r²SCAN run on Cs(NH3)NH2 (space group Pnma) finished: strongest infrared line = 3190 cm-1, strongest infrared line's intensity = 1306 km/mol, total infrared intensity = 3017 km/mol, highest polar longitudinal frequency = 3490 cm-1